## monoclinic iron(II) bromide (C2/m)
r²SCAN+U+rVV10 results
remark: elastically unstable
crystal density: 4.68 g/cm^3
experiment: FeBr2 (CdI2 type, P-3m1): density = 4.64 g/cm³

## tetragonal Ta$_{3}$RhIr$_{2}$ (P4/mmm)
r²SCAN results
stiffness coefficient c$_{11}$: 452 GPa
stiffness coefficient c$_{12}$: 170 GPa
stiffness coefficient c$_{13}$: 206 GPa
stiffness coefficient c$_{33}$: 473 GPa
stiffness coefficient c$_{44}$: 130 GPa
stiffness coefficient c$_{66}$: 47.6 GPa

## orthorhombic Ba$_{2}$SnS$_{4}$ (Ama2)
r²SCAN results
remark: signs depend on the cell's orientation
SHG tensor component d$_{32}$: -12.3 pm/V
SHG tensor component d$_{31}$: 11.1 pm/V
SHG tensor component d$_{33}$: -5.25 pm/V

## trigonal YAcPuO$_{6}$ (P-31c)
r²SCAN+U results
energy above the convex hull: 105 meV atom⁻¹
crystal density: 7.29 g/cm^3